[r²SCAN + SOC] tetragonal Bi₂Pt₄Hf₃Sb₂ (space group I4̄2m, #121), hole-type charge carriers (remark: The undoped crystal's own electrons and holes change the coefficient by 10 μV/K or more up to 10¹⁸ per cm³ at 600 K and up to 10¹⁹ at 900 K, and the second set's often at heavier doping and lower temperature too. Those values, of which some even have their sign reversed, hang on the gap, and on giving electrons and holes the same relaxation time. HSE06 gives these bands a gap of 0.71 eV): absolute Seebeck coefficient S(T = 600 K) at doping level N = 1e+18 cm⁻³ = 501 μV K⁻¹, absolute Seebeck coefficient S(T = 600 K) at doping level N = 1e+19 cm⁻³ = 420 μV K⁻¹, absolute Seebeck coefficient S(T = 600 K) at doping level N = 1e+20 cm⁻³ = 234 μV K⁻¹, absolute Seebeck coefficient S(T = 600 K) at doping level N = 1e+21 cm⁻³ = 87 μV K⁻¹
[HSE06 + SOC] monoclinic In₂F₃ (space group C2/m, #12), negative charge carriers (e⁻): absolute Seebeck coefficient S(T = 600 K) at doping level N = 1e+18 cm⁻³ = -528 μV K⁻¹, absolute Seebeck coefficient S(T = 600 K) at doping level N = 1e+19 cm⁻³ = -331 μV K⁻¹, absolute Seebeck coefficient S(T = 600 K) at doping level N = 1e+20 cm⁻³ = -153 μV K⁻¹, absolute Seebeck coefficient S(T = 600 K) at doping level N = 1e+21 cm⁻³ = -47 μV K⁻¹
[r²SCAN + SOC] tetragonal GaCo₂Nb₂Sb (space group I4̄2d, #122), negative charge carriers (e⁻) (remark: The undoped crystal's own electrons and holes change the coefficient by 10 μV/K or more up to 10¹⁹ per cm³ at 900 K, and the second set's often at heavier doping and lower temperature too. Those values hang on the gap, and on giving electrons and holes the same relaxation time. HSE06 gives these bands a gap of 1.22 eV): absolute Seebeck coefficient S(T = 600 K) at doping level N = 1e+18 cm⁻³ = -704 μV K⁻¹, absolute Seebeck coefficient S(T = 600 K) at doping level N = 1e+19 cm⁻³ = -507 μV K⁻¹, absolute Seebeck coefficient S(T = 600 K) at doping level N = 1e+20 cm⁻³ = -318 μV K⁻¹, absolute Seebeck coefficient S(T = 600 K) at doping level N = 1e+21 cm⁻³ = -157 μV K⁻¹
[HSE06 + SOC] orthorhombic silver selenate (space group Fddd, #70), negative charge carriers (e⁻): absolute Seebeck coefficient S(T = 600 K) at doping level N = 1e+18 cm⁻³ = -456 μV K⁻¹, absolute Seebeck coefficient S(T = 600 K) at doping level N = 1e+19 cm⁻³ = -262 μV K⁻¹, absolute Seebeck coefficient S(T = 600 K) at doping level N = 1e+20 cm⁻³ = -99 μV K⁻¹
[HSE06 + SOC] trigonal potassium hexafluorotitanate (space group P3̄m1, #164), negative charge carriers (e⁻) (remark: The electrons are so heavy that they may hop rather than move in bands, which the calculation assumes): absolute Seebeck coefficient S(T = 600 K) at doping level N = 1e+18 cm⁻³ = -915 μV K⁻¹, absolute Seebeck coefficient S(T = 600 K) at doping level N = 1e+19 cm⁻³ = -717 μV K⁻¹, absolute Seebeck coefficient S(T = 600 K) at doping level N = 1e+20 cm⁻³ = -518 μV K⁻¹, absolute Seebeck coefficient S(T = 600 K) at doping level N = 1e+21 cm⁻³ = -319 μV K⁻¹
[r²SCAN + SOC] laurionite-type lead hydroxyiodide, negative charge carriers (e⁻): absolute Seebeck coefficient S(T = 600 K) at doping level N = 1e+18 cm⁻³ = -681 μV K⁻¹, absolute Seebeck coefficient S(T = 600 K) at doping level N = 1e+19 cm⁻³ = -483 μV K⁻¹, absolute Seebeck coefficient S(T = 600 K) at doping level N = 1e+20 cm⁻³ = -288 μV K⁻¹, absolute Seebeck coefficient S(T = 600 K) at doping level N = 1e+21 cm⁻³ = -110 μV K⁻¹
[r²SCAN + SOC] hexagonal AgLa₃SiS₇ (space group P6₃, #173), hole-type charge carriers: absolute Seebeck coefficient S(T = 600 K) at doping level N = 1e+18 cm⁻³ = 713 μV K⁻¹, absolute Seebeck coefficient S(T = 600 K) at doping level N = 1e+19 cm⁻³ = 515 μV K⁻¹, absolute Seebeck coefficient S(T = 600 K) at doping level N = 1e+20 cm⁻³ = 318 μV K⁻¹, absolute Seebeck coefficient S(T = 600 K) at doping level N = 1e+21 cm⁻³ = 130 μV K⁻¹
[r²SCAN + SOC] trigonal In₂Bi₄S₉ (space group P3̄c1, #165), hole-type charge carriers (remark: The undoped crystal's own electrons and holes change the coefficient by 10 μV/K or more up to 10¹⁸ per cm³ at 600 K and up to 10¹⁹ at 900 K, and the second set's often at heavier doping and lower temperature too. Those values hang on the gap, and on giving electrons and holes the same relaxation time. r2SCAN usually makes a gap too narrow. HSE06 gives these bands a gap of 0.86 eV): absolute Seebeck coefficient S(T = 600 K) at doping level N = 1e+18 cm⁻³ = 526 μV K⁻¹, absolute Seebeck coefficient S(T = 600 K) at doping level N = 1e+19 cm⁻³ = 346 μV K⁻¹, absolute Seebeck coefficient S(T = 600 K) at doping level N = 1e+20 cm⁻³ = 163 μV K⁻¹, absolute Seebeck coefficient S(T = 600 K) at doping level N = 1e+21 cm⁻³ = 45 μV K⁻¹
[HSE06 + SOC] MgZn2S3 (space group Imm2), holes: absolute Seebeck coefficient S(T = 600 K) at doping level N = 1e+18 cm⁻³ = 709 μV K⁻¹, absolute Seebeck coefficient S(T = 600 K) at doping level N = 1e+19 cm⁻³ = 511 μV K⁻¹, absolute Seebeck coefficient S(T = 600 K) at doping level N = 1e+20 cm⁻³ = 316 μV K⁻¹, absolute Seebeck coefficient S(T = 600 K) at doping level N = 1e+21 cm⁻³ = 142 μV K⁻¹
[r²SCAN + SOC] monoclinic Ti₂TeSe₆ (space group C2/m, #12), negative charge carriers (e⁻) (remark: The undoped crystal's own electrons and holes change the coefficient by 10 μV/K or more up to 10¹⁹ per cm³ at 300 K, up to 10²⁰ at 600 K and up to 10²¹ at 900 K, and the second set's often at heavier doping and lower temperature too. Those values, of which some even have their sign reversed, hang on the gap, and on giving electrons and holes the same relaxation time. r2SCAN usually makes a gap too narrow. HSE06 gives these bands a gap of 0.38 eV): absolute Seebeck coefficient S(T = 600 K) at doping level N = 1e+18 cm⁻³ = 6 μV K⁻¹, absolute Seebeck coefficient S(T = 600 K) at doping level N = 1e+19 cm⁻³ = -13 μV K⁻¹, absolute Seebeck coefficient S(T = 600 K) at doping level N = 1e+20 cm⁻³ = -152 μV K⁻¹, absolute Seebeck coefficient S(T = 600 K) at doping level N = 1e+21 cm⁻³ = -139 μV K⁻¹
[HSE06 + SOC] monoclinic GaZn₂AsO₆ (space group C2/c, #15), negative charge carriers (e⁻): absolute Seebeck coefficient S(T = 600 K) at doping level N = 1e+18 cm⁻³ = -421 μV K⁻¹, absolute Seebeck coefficient S(T = 600 K) at doping level N = 1e+19 cm⁻³ = -229 μV K⁻¹, absolute Seebeck coefficient S(T = 600 K) at doping level N = 1e+20 cm⁻³ = -79 μV K⁻¹
[r²SCAN + SOC] monoclinic Sr₂Ge₃O₈ (space group C2/m, #12), negative charge carriers (e⁻): absolute Seebeck coefficient S(T = 600 K) at doping level N = 1e+18 cm⁻³ = -460 μV K⁻¹, absolute Seebeck coefficient S(T = 600 K) at doping level N = 1e+19 cm⁻³ = -266 μV K⁻¹, absolute Seebeck coefficient S(T = 600 K) at doping level N = 1e+20 cm⁻³ = -102 μV K⁻¹
[r²SCAN + SOC] orthorhombic K₂P₂S₆ (space group Immm, #71), negative charge carriers (e⁻): absolute Seebeck coefficient S(T = 600 K) at doping level N = 1e+18 cm⁻³ = -654 μV K⁻¹, absolute Seebeck coefficient S(T = 600 K) at doping level N = 1e+19 cm⁻³ = -456 μV K⁻¹, absolute Seebeck coefficient S(T = 600 K) at doping level N = 1e+20 cm⁻³ = -261 μV K⁻¹, absolute Seebeck coefficient S(T = 600 K) at doping level N = 1e+21 cm⁻³ = -84 μV K⁻¹
[HSE06 + SOC] Ba3SrZn2W2O12 (space group R3m), electrons: absolute Seebeck coefficient S(T = 600 K) at doping level N = 1e+18 cm⁻³ = -746 μV K⁻¹, absolute Seebeck coefficient S(T = 600 K) at doping level N = 1e+19 cm⁻³ = -548 μV K⁻¹, absolute Seebeck coefficient S(T = 600 K) at doping level N = 1e+20 cm⁻³ = -350 μV K⁻¹, absolute Seebeck coefficient S(T = 600 K) at doping level N = 1e+21 cm⁻³ = -160 μV K⁻¹
[HSE06 + SOC] monoclinic Hf₃O₃N₂ (space group Cm, #8), negative charge carriers (e⁻): absolute Seebeck coefficient S(T = 600 K) at doping level N = 1e+18 cm⁻³ = -658 μV K⁻¹, absolute Seebeck coefficient S(T = 600 K) at doping level N = 1e+19 cm⁻³ = -460 μV K⁻¹, absolute Seebeck coefficient S(T = 600 K) at doping level N = 1e+20 cm⁻³ = -262 μV K⁻¹, absolute Seebeck coefficient S(T = 600 K) at doping level N = 1e+21 cm⁻³ = -80 μV K⁻¹
[HSE06 + SOC] monoclinic MgZn₂As₂O₈ (space group P2₁/c, #14), negative charge carriers (e⁻): absolute Seebeck coefficient S(T = 600 K) at doping level N = 1e+18 cm⁻³ = -464 μV K⁻¹, absolute Seebeck coefficient S(T = 600 K) at doping level N = 1e+19 cm⁻³ = -270 μV K⁻¹, absolute Seebeck coefficient S(T = 600 K) at doping level N = 1e+20 cm⁻³ = -104 μV K⁻¹
[r²SCAN + SOC] tetragonal silica (space group I4̄2d, #122), negative charge carriers (e⁻): absolute Seebeck coefficient S(T = 600 K) at doping level N = 1e+18 cm⁻³ = -506 μV K⁻¹, absolute Seebeck coefficient S(T = 600 K) at doping level N = 1e+19 cm⁻³ = -310 μV K⁻¹, absolute Seebeck coefficient S(T = 600 K) at doping level N = 1e+20 cm⁻³ = -133 μV K⁻¹
[r²SCAN + SOC] Ca2Ta2O7 (space group Fd-3m), holes: absolute Seebeck coefficient S(T = 600 K) at doping level N = 1e+18 cm⁻³ = 783 μV K⁻¹, absolute Seebeck coefficient S(T = 600 K) at doping level N = 1e+19 cm⁻³ = 585 μV K⁻¹, absolute Seebeck coefficient S(T = 600 K) at doping level N = 1e+20 cm⁻³ = 387 μV K⁻¹, absolute Seebeck coefficient S(T = 600 K) at doping level N = 1e+21 cm⁻³ = 195 μV K⁻¹
[HSE06 + SOC] rhombohedral YKS₂ (space group R3̄m, #166), negative charge carriers (e⁻): absolute Seebeck coefficient S(T = 600 K) at doping level N = 1e+18 cm⁻³ = -627 μV K⁻¹, absolute Seebeck coefficient S(T = 600 K) at doping level N = 1e+19 cm⁻³ = -430 μV K⁻¹, absolute Seebeck coefficient S(T = 600 K) at doping level N = 1e+20 cm⁻³ = -237 μV K⁻¹, absolute Seebeck coefficient S(T = 600 K) at doping level N = 1e+21 cm⁻³ = -84 μV K⁻¹